DFT results

compound; space group; theory; mean Bader basin volume V_Bader of Tl [Å³]; mean Bader basin volume V_Bader of Cu [Å³]; mean Bader basin volume V_Bader of Zr [Å³]; mean Bader basin volume V_Bader of S [Å³]
Tl2Cu2Zr3S8; C2/m; r2SCAN; 28.4; 12.4; 12.4; 27.5